Simulation summary

According to r²SCAN+rVV10, MgAl3As3Te in P3m1 has a magnetic moment of 0.00 μB/formula unit.
According to DFT-LDA, Gd3RhZn2 in P4/mmm (remark: another spin order may be lower) has a magnetic moment of 22.27 μB/formula unit.
According to DFT (r2SCAN), Ti7B12Sb2 in P-6m2 has a magnetic moment of 0.00 μB/formula unit.
At the DFT (r2SCAN) level, Co3AgCu4In4 in P3m1 (remark: another spin order may be lower) shows a magnetic moment of 4.38 μB/formula unit.
At the DFT (r2SCAN) level, Dy3Y2Se7 in C2/m (remark: 4f moments left out) shows a magnetic moment of 0.00 μB/formula unit.
At the TPSS level, MoV3Se8 in C2/m (remark: another spin order may be lower) shows a magnetic moment of 4.74 μB/formula unit.
According to DFT (r2SCAN), ScCoB2 in Cmcm has a magnetic moment of 0.00 μB/formula unit.
At the r²SCAN+U level, MgMnB2O5 in P-1 shows a magnetic moment of 0.00 μB/formula unit.